r2SCAN meta-GGA predicts that Zr2Ti2C3 [C2/m] has a hull distance of 15 meV/atom, a crystal binding energy relative to isolated atoms of 7.15 eV per atom, a DOS(EF) of 0.38 per eV per atom, a bare electronic specific heat coefficient γ of 6.23 mJ/(mol K²) and a density of 5.56 g/cm³.
r2SCAN meta-GGA gives Ti4MoC4 [I4/m] a hull distance of 66 meV/atom, a crystal binding energy relative to isolated atoms of 6.90 eV per atom, a DOS(EF) of 0.41 per eV per atom, a bare electronic specific heat coefficient γ of 8.73 mJ/(mol K²) and a density of 5.54 g/cm³.
r2SCAN+U predicts that Na5Co3F12 [P-62m] has a hull distance of 16 meV/atom, a DOS(EF) of 0.48 per eV per atom, a bare electronic specific heat coefficient γ of 22.8 mJ/(mol K²) and a density of 3.63 g/cm³.
PBEsol+DMFT at 600 K with a fixed double counting predicts that ZrTiVMn3 [P4mm] has a relative DMFT spectral weight of the magnetic ions at the poorer gap edge (taken as 0 for no gap or a gap set by a wide band) of 0.00 % and an electronic heat capacity coefficient by DMFT of 46.8 mJ/(mol K²).